Crystal & Space group & Case & Method & Result \\
\hline
Ga2TeS & P4/mmm & - & DFT-PBEsol & average DOS within approximately ±0.2 eV of the Fermi level 0.343 states/eV per atom \\
intermetallic VW$_{3}$ & Immm & - & SOGGA & average DOS within approximately ±0.2 eV of the Fermi level 0.412 states/eV per atom; avg. Fermi velocity v$_{F}$ 7.037 10⁵ m/s; relative energy vs. the Fm$\bar{3}$m polymorph 5.66 meV/atom \\
strontium europium copper arsenide (SrEuCu$_{2}$As$_{2}$) & P$\bar{3}$m1 & on the lattice of SrCaCu2As2 & optB86b-vdW+U & average DOS within approximately ±0.2 eV of the Fermi level 0.100 states/eV per atom; DOS spin polarization near E$_{F}$ 67.13 %; highest spin moment of any atom 6.725 μ_B \\
Ge$_{2}$Sn$_{4}$SiC & Amm2 & -1.6% uniaxial strain along [100] & r2SCAN+D3(BJ)-ATM & average DOS within approximately ±0.2 eV of the Fermi level 0.138 states/eV per atom; ΔE vs. the undeformed cell 1.736 meV/atom; uniaxial tensile stress (negative in compression) -1.346 GPa \\
NiPtAs2 & P-3m1 & - & DFT (LDA) & average DOS within approximately ±0.2 eV of the Fermi level 0.533 states/eV per atom; avg. Fermi velocity v$_{F}$ 6.015 10⁵ m/s \\
Si$_{4}$C$_{3}$Ge & P$\bar{4}$3m & +1% biaxial strain in the (001) plane, other dimensions held & DFT-PBEsol & average DOS within approximately ±0.2 eV of the Fermi level 0.137 states/eV per atom; ΔE vs. the undeformed cell 2.771 meV/atom; mean in-plane stress σ$_{∥}$ (positive = tensile) 3.650 GPa \\
intermetallic NbMo & Cmm2 & - & DFT (LDA) & average DOS within approximately ±0.2 eV of the Fermi level 0.673 states/eV per atom \\
Ta3Mo4 & R-3m & - & DFT-r2SCAN & average DOS within approximately ±0.2 eV of the Fermi level 0.460 states/eV per atom \\